[r2SCAN meta-GGA] Sc2Rh4ZnGa (P4/mmm), neutral Rh-on-Sc antisite (site 1 of 2), 32-atom cell: average outward displacement of the defect's nearest neighbors = -0.042 Å, largest atomic shift in the host crystal = 0.042 Å
[r2SCAN meta-GGA] MgCdHgS3 (Cm), neutral Hg vacancy (site 2 of 2), 24-atom cell: average outward displacement of the defect's nearest neighbors = 0.009 Å, largest atomic shift in the host crystal = 0.267 Å